Simulation summary

crystal	symmetry	functional	remark	result
Mg3Co2Ru	P-3m1	DFT (PBEsol)	-	magnetic moment 0.00 μB per formula unit
Cr4Fe2C	Fd-3m	DFT (PBE)	another spin order may be lower	total spin moment 2.21 μB/formula unit